## trigonal PbCdSSe [No. 156]
PBE+D3(BJ) results
conventional cell volume: 229.8 Å³
number of formula units Z: 2

## KCrSn2O6 [P2/m]
r2SCAN+U results
conventional cell volume (Z = 2): 302.0 Å³

## orthorhombic Y6C4Te [No. 63]
DFT-r2SCAN results
unit cell volume (44 atoms): 872.5 Å³

## monoclinic ordered Mg0.5Cd0.5Se0.5Te0.5 [No. 9]
r2SCAN+D4 results
volume of the unit cell: 487.4 Å³
number of atoms in the cell: 16

## monoclinic Ca2RuIrO6 [No. 12]
PET-OMat-S (machine-learned potential) results
volume of the conventional unit cell: 230.2 Å³
number of atoms in the cell: 20

## tetragonal LiNi4Al8 [No. 139]
r2SCAN+rVV10 results
cell volume V: 355.7 Å³
number of formula units Z: 2
volume per atom: 13.68 Å³

## orthorhombic GaAlPBi [No. 25]
DFT-PBEsol results
volume of the conventional unit cell: 101.9 Å³
number of formula units Z: 1

## SnSb4Se7 [P-3m1]
vdW-DF2 results
unit cell volume (12 atoms): 380.3 Å³